r2SCAN+U gives LaFeO3 (space group P4mm) a field gradient Vzz (La) of 1.51 ×10²¹ V/m², a field gradient's asymmetry (La) of 0.00, a quadrupole coupling size (La) of 7.53 MHz, a highest NQR line (La) of 1.61 MHz, a field gradient Vzz (Fe) of 0.26 ×10²¹ V/m² and a field gradient's asymmetry (Fe) of 0.00. r2SCAN+rVV10 predicts that CuK2Br5 (space group #107) has a field gradient Vzz (K) of 0.164 ×10²¹ V/m², a field gradient's asymmetry (K) of 0.73, a quadrupole coupling size (K) of 0.238 MHz, a highest NQR line (K) of 0.129 MHz, a field gradient Vzz (Cu) of -13.0 ×10²¹ V/m² and a field gradient's asymmetry (Cu) of 0.00. r²SCAN predicts that GdLi8O6 (space group #148) has a field gradient Vzz (Gd) of -10.7 ×10²¹ V/m², a field gradient's asymmetry (Gd) of 0.00, a quadrupole coupling size (Gd) of 328 MHz, a highest NQR line (Gd) of 164 MHz, a field gradient Vzz (O) of 1.04 ×10²¹ V/m² and a field gradient's asymmetry (O) of 0.53. r²SCAN predicts that Pt2IrRh (space group #25) has a field gradient Vzz (Rh) of 0.28 ×10²¹ V/m². r2SCAN+rVV10 gives C30H15IN9 (space group P1) a field gradient Vzz (I) of 122 ×10²¹ V/m², a field gradient's asymmetry (I) of 0.10, a quadrupole coupling size (I) of 2024 MHz and a highest NQR line (I) of 606 MHz. r²SCAN gives YNaP4O12 (space group #14) a field gradient Vzz (Na) of 0.74 ×10²¹ V/m², a field gradient's asymmetry (Na) of 0.82, a quadrupole coupling size (Na) of 1.87 MHz, a highest NQR line (Na) of 1.04 MHz, a field gradient Vzz (Y) of 5.47 ×10²¹ V/m² and a field gradient's asymmetry (Y) of 0.62. r²SCAN gives Nb2Ta (space group #139) a field gradient Vzz (Ta) of 1.39 ×10²¹ V/m², a field gradient's asymmetry (Ta) of 0.00, a quadrupole coupling size (Ta) of 106 MHz, a highest NQR line (Ta) of 22.8 MHz, a field gradient Vzz (Nb) of -0.41 ×10²¹ V/m² and a field gradient's asymmetry (Nb) of 0.00. r2SCAN+rVV10 predicts that TiInCuTe3 (space group #11) has a field gradient Vzz (Cu) of 1.46 ×10²¹ V/m², a field gradient's asymmetry (Cu) of 0.20, a quadrupole coupling size (Cu) of 7.75 MHz, a highest NQR line (Cu) of 3.90 MHz, a field gradient Vzz (In) of 5.12 ×10²¹ V/m² and a field gradient's asymmetry (In) of 0.44. r²SCAN gives Ta2LiSbO8 (space group #65) a field gradient Vzz (Li) of 0.016 ×10²¹ V/m², a field gradient's asymmetry (Li) of 0.54, a quadrupole coupling size (Li) of 0.016 MHz, a highest NQR line (Li) of 0.008 MHz, a field gradient Vzz (Ta) of 26.4 ×10²¹ V/m² and a field gradient's asymmetry (Ta) of 0.88. r²SCAN gives Al3CoLa3Ge2 (space group #189) a field gradient Vzz (Ge) of -13.2 ×10²¹ V/m², a field gradient's asymmetry (Ge) of 0.00, a quadrupole coupling size (Ge) of 62.7 MHz and a highest NQR line (Ge) of 10.5 MHz. r2SCAN+U+rVV10 predicts that CoCs2Cl4 (space group #62) has a field gradient Vzz (Co) of 1.25 ×10²¹ V/m², a field gradient's asymmetry (Co) of 0.77, a quadrupole coupling size (Co) of 12.7 MHz and a highest NQR line (Co) of 2.55 MHz. r²SCAN gives InPd8Si2 (space group #12) a field gradient Vzz (In) of 5.35 ×10²¹ V/m², a field gradient's asymmetry (In) of 0.73, a quadrupole coupling size (In) of 99.8 MHz, a highest NQR line (In) of 15.9 MHz, a field gradient Vzz (Si) of 1.88 ×10²¹ V/m² and a field gradient's asymmetry (Si) of 0.19. r²SCAN predicts that CaAgP (space group P-62m) has a field gradient Vzz (Ca) of 0.98 ×10²¹ V/m², a field gradient's asymmetry (Ca) of 0.33, a quadrupole coupling size (Ca) of 0.970 MHz, a highest NQR line (Ca) of 0.206 MHz and a field gradient Vzz (Ag) of 3.37 ×10²¹ V/m². r²SCAN predicts that RuMnNbTi (space group #99) has a field gradient Vzz (Ti) of -0.45 ×10²¹ V/m², a field gradient's asymmetry (Ti) of 0.00, a quadrupole coupling size (Ti) of 2.69 MHz, a highest NQR line (Ti) of 0.576 MHz, a field gradient Vzz (Nb) of 0.68 ×10²¹ V/m² and a field gradient's asymmetry (Nb) of 0.00. r²SCAN gives SnGaPt6 (space group #123) a field gradient Vzz (Ga) of -0.71 ×10²¹ V/m², a field gradient's asymmetry (Ga) of 0.00, a quadrupole coupling size (Ga) of 2.94 MHz, a highest NQR line (Ga) of 1.47 MHz, a field gradient Vzz (Sn) of 2.04 ×10²¹ V/m² and a field gradient's asymmetry (Sn) of 0.00. r2SCAN+U gives Cr3GaNa4O8 (space group #166) a field gradient Vzz (Ga) of 2.27 ×10²¹ V/m², a field gradient's asymmetry (Ga) of 0.01, a quadrupole coupling size (Ga) of 9.38 MHz, a highest NQR line (Ga) of 4.69 MHz, a field gradient Vzz (Cr) of 1.00 ×10²¹ V/m² and a field gradient's asymmetry (Cr) of 0.24. r²SCAN predicts that In3PtY8 (space group #186) has a field gradient Vzz (In) of -5.58 ×10²¹ V/m², a field gradient's asymmetry (In) of 0.88, a quadrupole coupling size (In) of 104 MHz and a highest NQR line (In) of 16.2 MHz. r²SCAN gives Rb3InSi5O14H2 (space group #9) a field gradient Vzz (In) of -3.67 ×10²¹ V/m², a field gradient's asymmetry (In) of 0.34, a quadrupole coupling size (In) of 68.5 MHz and a highest NQR line (In) of 11.3 MHz. r²SCAN predicts that ScY3C2Te2 (space group #156) has a field gradient Vzz (Sc) of 0.47 ×10²¹ V/m², a field gradient's asymmetry (Sc) of 0.00, a quadrupole coupling size (Sc) of 2.51 MHz and a highest NQR line (Sc) of 0.539 MHz. r2SCAN+U predicts that PbCuHgO4 (space group Imma) has a field gradient Vzz (Pb) of -20.3 ×10²¹ V/m², a field gradient's asymmetry (Pb) of 0.39, a field gradient Vzz (Cu) of -15.3 ×10²¹ V/m², a field gradient's asymmetry (Cu) of 0.14, a quadrupole coupling size (Cu) of 81.3 MHz and a highest NQR line (Cu) of 40.8 MHz. r²SCAN gives Ga2InAg2 (space group #12) a field gradient Vzz (Ga) of 4.06 ×10²¹ V/m², a field gradient's asymmetry (Ga) of 0.60, a quadrupole coupling size (Ga) of 16.8 MHz and a highest NQR line (Ga) of 8.89 MHz. r²SCAN predicts that Zn2CaSrGe2 (space group #164) has a field gradient Vzz (Sr) of -0.97 ×10²¹ V/m², a field gradient's asymmetry (Sr) of 0.00, a quadrupole coupling size (Sr) of 7.12 MHz, a highest NQR line (Sr) of 1.19 MHz, a field gradient Vzz (Ca) of -0.03 ×10²¹ V/m² and a field gradient Vzz (Zn) of 11.2 ×10²¹ V/m². r2SCAN+rVV10 predicts that IrPd2Te6 (space group #162) has a field gradient Vzz (Pd) of 2.22 ×10²¹ V/m², a field gradient's asymmetry (Pd) of 0.00, a quadrupole coupling size (Pd) of 35.5 MHz, a highest NQR line (Pd) of 10.6 MHz, a field gradient Vzz (Te) of 12.4 ×10²¹ V/m² and a field gradient's asymmetry (Te) of 0.94. r²SCAN gives Sn8MgCa2 (space group #123) a field gradient Vzz (Ca) of 0.40 ×10²¹ V/m², a field gradient's asymmetry (Ca) of 0.00, a quadrupole coupling size (Ca) of 0.397 MHz, a highest NQR line (Ca) of 0.085 MHz, a field gradient Vzz (Mg) of -0.18 ×10²¹ V/m² and a field gradient's asymmetry (Mg) of 0.00. r²SCAN gives Cu2Pt3Ti (space group #65) a field gradient Vzz (Ti) of 1.83 ×10²¹ V/m², a field gradient's asymmetry (Ti) of 0.90, a quadrupole coupling size (Ti) of 10.9 MHz, a highest NQR line (Ti) of 2.14 MHz, a field gradient Vzz (Cu) of -1.67 ×10²¹ V/m² and a field gradient's asymmetry (Cu) of 0.21. r²SCAN predicts that Ba2(O2)F2 (space group P21/c) has a field gradient Vzz (Ba) of -11.6 ×10²¹ V/m², a field gradient's asymmetry (Ba) of 0.55, a quadrupole coupling size (Ba) of 66.1 MHz, a highest NQR line (Ba) of 34.7 MHz, a field gradient Vzz (O) of 29.2 ×10²¹ V/m² and a field gradient's asymmetry (O) of 0.03. r²SCAN gives In3Pd12W (space group #123) a field gradient Vzz (W) of 3.70 ×10²¹ V/m² and a field gradient's asymmetry (W) of 0.00. r²SCAN gives ZnPt(CN)4 (space group P42/mcm) a field gradient Vzz (Zn) of -0.82 ×10²¹ V/m², a field gradient's asymmetry (Zn) of 0.00, a quadrupole coupling size (Zn) of 2.42 MHz, a highest NQR line (Zn) of 0.725 MHz, a field gradient Vzz (C) of -5.46 ×10²¹ V/m² and a field gradient's asymmetry (C) of 0.04. r2SCAN+U gives TiCu3Cs2F12 (space group #14) a field gradient Vzz (Cs) of -2.51 ×10²¹ V/m², a field gradient's asymmetry (Cs) of 0.47, a quadrupole coupling size (Cs) of 0.208 MHz, a highest NQR line (Cs) of 0.044 MHz, a field gradient Vzz (Ti) of 0.80 ×10²¹ V/m² and a field gradient's asymmetry (Ti) of 0.30. r2SCAN+rVV10 gives CrNiTe4 (space group #10) a field gradient Vzz (Ni) of 1.64 ×10²¹ V/m², a field gradient's asymmetry (Ni) of 0.11, a quadrupole coupling size (Ni) of 6.44 MHz, a highest NQR line (Ni) of 3.22 MHz, a field gradient Vzz (Cr) of 0.92 ×10²¹ V/m² and a field gradient's asymmetry (Cr) of 0.31. r2SCAN+U gives UNiBi2O8 (space group #65) a field gradient Vzz (Bi) of -15.9 ×10²¹ V/m², a field gradient's asymmetry (Bi) of 0.46, a quadrupole coupling size (Bi) of 162 MHz, a highest NQR line (Bi) of 26.6 MHz, a field gradient Vzz (Ni) of -7.36 ×10²¹ V/m² and a field gradient's asymmetry (Ni) of 0.34. r2SCAN+U gives Mn2CoSiO4 (space group #8) a field gradient Vzz (Co) of 7.61 ×10²¹ V/m², a field gradient's asymmetry (Co) of 0.08, a quadrupole coupling size (Co) of 77.3 MHz, a highest NQR line (Co) of 16.6 MHz, a field gradient Vzz (Mn) of -3.47 ×10²¹ V/m² and a field gradient's asymmetry (Mn) of 0.43.